Ti3Ru3As2P (space group P-62m, No. 189), (11-21)-oriented surface
functional: r²SCAN+rVV10
surface energy σ: 1.70 J/m2

ordered Hf0.25Zr0.75Mo2 (space group R3m, No. 160)
functional: r2SCAN meta-GGA
compression modulus: 199 GPa